DFT results

r²SCAN run on tetragonal Ca₂CuAu₃Ga₄ (No. 115) finished: conventional cell volume (10 atoms) = 195.8 Å³